Calculated properties

According to r2SCAN, YGaSi (Imma) has a color coordinate L* of 78, an a* of -1, a CIELAB yellow-blue coordinate b* of 1 and a CIE 1976 a,b chroma of 2.

At the r2SCAN level, orthorhombic La<sub>2</sub>Rh<sub>3</sub>Ga<sub>5</sub> (#72) shows a color coordinate L* of 74, an a* of 4, a CIELAB yellow-blue coordinate b* of 3 and a CIE 1976 a,b chroma of 5.

At the r2SCAN level, Zr4Rh3Pt (Pm) shows a color coordinate L* of 77, an a* of 1, a CIELAB yellow-blue coordinate b* of 0.00 and a CIE 1976 a,b chroma of 1.

At the r2SCAN level, rhombohedral Ag<sub>3</sub>Zr<sub>3</sub>S<sub>8</sub> (#166) shows a color coordinate L* of 63, an a* of -1, a CIELAB yellow-blue coordinate b* of -5 and a CIE 1976 a,b chroma of 5.